{"formula": "tetragonal SrSnO3", "sg": "I4/mcm", "xc": "PBEsol", "unit cell volume (20 atoms) [Å³]": 265.3}
{"formula": "orthorhombic BeB2ON2", "sg": "Cmc21", "xc": "r2SCAN", "unit-cell volume [Å³]": 150.5, "number of formula units Z": 4, "volume per atom [Å³]": 6.270}
{"formula": "monoclinic CaMg3Se4", "sg": "Cm", "xc": "r2SCAN+D3(BJ)", "cell volume [Å³]": 446.3, "number of formula units Z": 2}
{"formula": "orthorhombic ZnHg3STe3", "sg": "Pmm2", "xc": "PBEsol", "unit cell volume [Å³]": 241.6, "number of formula units Z": 1}
{"formula": "Cs2NaVTe4", "sg": "Fddd", "xc": "r2SCAN+rVV10", "cell volume V (Z = 8) [Å³]": 2699}
{"formula": "rhombohedral Rb3CaY3Te7", "sg": "R3m", "xc": "r2SCAN+rVV10", "cell volume (hexagonal axes, Z = 3) [Å³]": 1527}
{"formula": "Pr2FeCoSi6", "sg": "P4mm", "xc": "r2SCAN", "volume of the conventional unit cell (10 atoms) [Å³]": 165.1}
{"formula": "rhombohedral LaGaO3", "xc": "r2SCAN", "cell volume V (hexagonal axes) [Å³]": 354.9, "number of atoms in the cell": 30, "volume per atom [Å³]": 11.83}
{"formula": "tetragonal V3MoRu2", "sg": "P4/mmm", "xc": "r2SCAN+SOC", "cell volume V [Å³]": 81.91, "number of atoms in the cell": 6}
{"formula": "trigonal Ga3P2As", "sg": "P3m1", "xc": "LDA", "cell volume [Å³]": 122.5, "number of atoms in the cell": 6}
{"formula": "orthorhombic V3Ru", "sg": "Immm", "xc": "HSE06", "unit cell volume [Å³]": 103.7, "number of formula units Z": 2}
{"formula": "rhombohedral Cd3HgS4", "sg": "R3m", "xc": "SevenNet-0 (machine-learned potential)", "unit cell volume (hexagonal axes) [Å³]": 635.1, "number of formula units Z": 3}